First-principles data

Crystal & Space group & System & Functional & Result \\
\hline
FeAgRb2F6 & Fm-3m, no. 225 & - & hybrid DFT (HSE06) & maximum absolute site-projected moment within Fe spheres 4.11 μB \\
Zn2CoWO6 & R3 & at 300 K & r2SCAN+U & Λ_median of heat-carrying phonons 9.7 nm; median speed of heat-carrying phonons 2.5 km/s; median lifetime of the phonons responsible for heat conduction 3.8 ps \\